First-principles data

- Ag₃Pd₈ (C2/m, monoclinic): r²SCAN density of electronic states g(E) within roughly 0.4 eV on either side of the Fermi level 1.189 states/eV per atom
- PtBa₃ (Cmcm, orthorhombic): r2SCAN+rVV10 formation energy from the elements -0.47 eV atom⁻¹
- TlSrB₂O₆ (R-3, rhombohedral): MACE-MPA-0 (machine-learned potential) lowest optical-branch frequency at the BZ center (negative for an imaginary mode) 80.09 cm-1
- Ga₃ScO₆ (R3, rhombohedral): r2SCAN+U modulus of rigidity (G) 92 GPa, elastic modulus 242 GPa
- ScYO₂Se (P2₁/m, monoclinic), hydrogen at an interstitial site (Hᵢ): r2SCAN with HSE06 band edges (-/+) defect level above the top of the valence band 1.67 eV, (-/+) defect level below the bottom of the conduction band 1.58 eV
- In₄Cu₂Fe (I4/mmm, tetragonal): r²SCAN (remark: not the ground state) lowest optical-branch frequency at the BZ center (negative for an imaginary mode) 29.10 cm-1
- BaB6O10 (P213): r²SCAN crystal density 2.94 g/cc, E_compound − E_competing phases 55 meV/atom, cohesion energy 6.66 eV atom⁻¹
- GeHF5 (Cc): r2SCAN+rVV10 energy above the convex hull 41 meV/atom, cohesion energy 3.83 eV atom⁻¹, crystal density 3.01 g/cc
- Zn₂Sr₂AsP₂ (C2/m, monoclinic): r²SCAN effective mass of electrons 0.45 m0
- Ir₃CoW₂ (R-3m, rhombohedral): SevenNet-0 (machine-learned potential) (remark: not the ground state) elastic constant C44 33.30 GPa, ν_VRH 0.408, longitudinal wave speed c_L in a polycrystal 4.720 km s⁻¹, transverse sound velocity v_t of the polycrystalline aggregate 1.856 km s⁻¹, elastic Debye temperature θ_D 254.6 K
- ordered Na₂AlTa₀.₅Nb₀.₅O₅ (P2₁, monoclinic): r²SCAN calculated band-gap energy 2.92 eV
- Cu2ScInO4 (P-3m1), Mg on Cu's site: r2SCAN with HSE06 band edges (remark: further charges may be stable) (0/+) defect level above the top of the valence band 2.04 eV, (0/+) defect level below the bottom of the conduction band 0.07 eV
- Al₁₂ZnMg₁₆ (I-43m, cubic): r²SCAN avg. Bader charge (Mg) 1.37 e, avg. Bader charge (Zn) -0.31 e, avg. Bader charge (Al) -1.80 e
- BaCaZnSb2 (Cmc21): r2SCAN+rVV10 hole effective mass along the c axis 0.16 m0, hole effective mass along [100] 0.74 m0, hole eff. mass (b direction) 1.3 m0
- AlCa₃N₃ (P2₁/c, monoclinic): r²SCAN K/G 1.92, longitudinal elastic wave velocity (v_l) 7.50 km s⁻¹, v_t 4.16 km s⁻¹, v_m 4.63 km s⁻¹, T_D 565 K, κ_L,min 1.5 W m⁻¹ K⁻¹
- InBa₃Se₄Br (I4/mcm, tetragonal), vacancy on the indium sublattice (V_In): HSE06 (+/3+) defect level above the top of the valence band 0.59 eV, (+/3+) defect level below the bottom of the conduction band 2.56 eV, (-/+) defect level above the top of the valence band 1.29 eV, (-/+) defect level below the bottom of the conduction band 1.86 eV, (3-/-) defect level above the top of the valence band 1.65 eV, (3-/-) defect level below the bottom of the conduction band 1.50 eV
- non-crystalline Si₀.₅₄Na₀.₃B₀.₁₆O₁.₄₇: r2SCAN+rVV10 (remark: a learned potential made the glass) optical dielectric constant 2.20, ε_s 5.25
- IrMnCr₂N (Pmm2, orthorhombic): r²SCAN Cr 3d PDOS at E_F (states/eV/Cr atom) 0.95, Mn 3d PDOS at E_F (states/eV/Mn atom) 0.45, Ir 5d PDOS at E_F (states/eV/Ir atom) 0.83, N 2p PDOS at E_F (states/eV/N atom) 0.16
- Ga₂Hf₅C₃ (R-3m, rhombohedral), pressurized to 12 GPa: optB88-vdW calculated band-gap energy 0.00 eV
- ordered Hf₂.₅Ti₂.₅Ge₃ (Amm2, orthorhombic): r²SCAN DOS(E_F) 0.46 per eV per atom
- Ti6PtGa (Pm-3): r²SCAN free-carrier plasma frequency 2.89 eV, v_F,rms 2.22 ×10⁵ m/s, interconnect figure of merit ρλ 14.1 ×10⁻¹⁶ Ω m², current spin polarisation P 7 %
- Ag₄Mg₂Sr (I4/mmm, tetragonal): r2SCAN+rVV10 crystal density 6.44 g/cc, E_compound − E_competing phases 16 meV/atom, cohesion energy 2.82 eV atom⁻¹, DOS at the Fermi level 0.38 per eV per atom
- beta-tellurium(VI) oxide: derived from diffusion Monte Carlo on cohesion (with LDA's fixed nodes) and from the RPA on formation and cohesion (on r2SCAN's orbitals) cohesive-energy deficit in the random-phase approximation (RPA) -0.10 eV atom⁻¹
- calcium metagermanate (CaGeO₃) (P-1, triclinic), germanium on the calcium site (Ge_Ca), 2i position, fractional coordinates 0.07, 0.43, 0.17: r2SCAN with HSE06 band edges (remark: further charges may be stable) ZPL energy for hole capture by the 0 charge state 2.82 eV, reorganisation energy λ for hole capture by a centre of charge 0 1.30 eV, mean energy of the phonons coupled to hole capture by a centre of charge 0 54 meV, Huang–Rhys factor (lower bound) for hole capture in the 0 charge state 24.3, classical activation barrier to radiationless hole capture at a centre of charge 0 0.44 eV, emission peak energy for radiative hole capture in charge state 0 1.51 eV